## Li3CeP2 (space group P-3m1)
r2SCAN meta-GGA results
calculated insulating-spin bandgap: 1.04 eV

## NbV2Fe3 (space group P4/mmm)
r2SCAN meta-GGA results
mean atoms-in-molecules (AIM) charge on Nb: 0.69 e
mean atoms-in-molecules (AIM) charge on V: 0.81 e
mean atoms-in-molecules (AIM) charge on Fe: -0.77 e

## Cs2KBP2 (space group C2/m)
r²SCAN+rVV10 results
average vibrational frequency of the cesium atoms: 51 cm-1
average vibrational frequency of the potassium atoms: 113 cm-1
average vibrational frequency of the boron atoms: 554 cm-1
average vibrational frequency of the phosphorus atoms: 212 cm-1

## Gd2HfN3 (space group P-3m1)
r2SCAN meta-GGA results
volume: 13.8 Å³ per atom